Simulation summary

We ran HSE06 hybrid DFT on FePt [Fddd] and found that its conventional cell volume (16 atoms) is 227.5 Å³ and its volume per atom is 14.22 Å³.
When zinc-blende CuCl [F-43m] is calculated with DFT (PBEsol), the conventional cell volume is 148.5 Å³, the number of atoms in the cell is 8 and the volume per atom is 18.56 Å³.
When BaTa2F6 [P-31m] is calculated with r2SCAN+D3(BJ)-ATM, the conventional cell volume (Z = 1) is 133.4 Å³.
When ZrTiSi$_2$ [P2$_1$/m] is calculated with DFT (PBE), the conventional cell volume is 131.4 Å³ and the number of formula units Z is 2.
We ran r2SCAN meta-GGA on Tl$_2$Ba$_2$Mg$_{11}$Sb$_2$F$_{34}$ [P$\bar{1}$] and found that its conventional cell volume is 662.0 Å³ and its number of atoms in the cell is 51.
When CsRb$_2$IrO$_4$ [I$\bar{4}$m2] is calculated with SevenNet-0 (machine-learned potential), the conventional cell volume is 357.1 Å³, the number of atoms in the cell is 16 and the volume per atom is 22.32 Å³.
We ran r2SCAN meta-GGA on ScW2Re2C4 [P63mc] and found that its conventional cell volume is 198.9 Å³ and its number of atoms in the cell is 18.
When Co$_2$FePd [P4/nmm] is calculated with PET-OMat-S (machine-learned potential), the conventional cell volume (8 atoms) is 98.92 Å³.
When TiSF$_2$ [P4/mmm] is calculated with r2SCAN meta-GGA, the conventional cell volume (Z = 1) is 69.96 Å³.
We ran rMS-RPBEl on NaAu$_3$VTe$_4$ [P$\bar{4}$3m] and found that its conventional cell volume is 274.0 Å³ and its number of atoms in the cell is 9.
We ran HSEsol on In$_2$TeSe$_2$ [I4$_1$md] and found that its conventional cell volume (Z = 4) is 680.2 Å³.
When Ti$_4$Ge$_3$O [Cmmm] is calculated with r2SCAN meta-GGA, the conventional cell volume (Z = 2) is 248.3 Å³.
When MgPd$_6$Pb [P4/mmm] is calculated with r2SCAN meta-GGA, the conventional cell volume (8 atoms) is 128.5 Å³.
We ran rSCAN on MnTe [Fm$\bar{3}$m] (remark: not the ground state) and found that its conventional cell volume (8 atoms) is 201.6 Å³ and its volume per atom is 25.20 Å³.
We ran CHGNet 0.3.0 (machine-learned potential) on Mg$_2$CrSO$_8$ [Amm2] and found that its conventional cell volume is 287.5 Å³, its number of atoms in the cell is 24 and its volume per atom is 11.98 Å³.
We ran PET-OMat-S (machine-learned potential) on Hf2ZrNi4Si4 [Immm] and found that its conventional cell volume is 311.2 Å³ and its number of atoms in the cell is 22.
We ran DFT (PBE) on fcc Cu and found that its conventional cell volume is 48.33 Å³, its number of atoms in the cell is 4 and its volume per atom is 12.08 Å³.
We ran MACE-MPA-0 (machine-learned potential) on Ba2TiNbO6 [P4/mmm] and found that its conventional cell volume is 137.9 Å³ and its number of atoms in the cell is 10.
When NiSi$_2$ [Fm$\bar{3}$m] is calculated with DFT (PBEsol), the conventional cell volume is 156.6 Å³ and the number of atoms in the cell is 12.
We ran PET-OMAD-S (machine-learned potential) on Ti$_2$NbN$_3$ [I4/mmm] and found that its conventional cell volume is 116.9 Å³ and its number of formula units Z is 2.
When InGa2B2As5 [R3m] is calculated with r2SCAN meta-GGA, the conventional cell volume (hexagonal axes, Z = 3) is 604.2 Å³.
When Al6P5As [Pmm2] is calculated with DFT (PBE), the conventional cell volume (12 atoms) is 255.4 Å³.
When HgZn$_2$SeTe$_2$ [C222] is calculated with MACE-MPA-0 (machine-learned potential), the conventional cell volume is 319.6 Å³, the number of atoms in the cell is 12 and the volume per atom is 26.63 Å³.
When MoO$_3$ [P4/nmm] is calculated with DFT (PBE) (remark: doubtful), the conventional cell volume (Z = 2) is 119.1 Å³.
When Si$_3$N$_4$ [C2/m] is calculated with r2SCAN meta-GGA, the conventional cell volume (84 atoms) is 923.2 Å³.
When BaInN [P4/nmm] is calculated with HSE06 hybrid DFT, the conventional cell volume (Z = 2) is 143.6 Å³ and the volume per atom is 23.93 Å³.
When RbZr$_3$C$_2$O$_2$ [P3m1] is calculated with DFT (PBEsol), the conventional cell volume (Z = 1) is 111.2 Å³ and the volume per atom is 13.90 Å³.
When InPb$_2$Bi [P$\bar{6}$m2] is calculated with r2SCAN+rVV10, the conventional cell volume (Z = 1) is 117.7 Å³ and the volume per atom is 29.43 Å³.
We ran vdW-DF-cx on RhTe [P4/nmm] and found that its conventional cell volume is 90.64 Å³ and its number of atoms in the cell is 4.
When ordered In$_{0.5}$Ga$_{1.5}$O$_3$ [R3] is calculated with r2SCAN meta-GGA, the conventional cell volume (hexagonal axes, 30 atoms) is 310.5 Å³.
When ordered Ga$_{0.75}$Al$_{0.25}$P$_{0.75}$As$_{0.25}$ [Pm] is calculated with DFT-LDA, the conventional cell volume (8 atoms) is 164.9 Å³ and the volume per atom is 20.61 Å³.
When BiYF$_6$ [Fm$\bar{3}$m] is calculated with r2SCAN+D3(BJ)-ATM, the conventional cell volume (32 atoms) is 698.0 Å³.